Crystal & Space group & Theory & Calculated VBM–CBM gap [eV] \\
\hline
CuAg₂SbTe₄ & Cmmm, No. 65 & hybrid DFT (HSE06) & 0.00 \\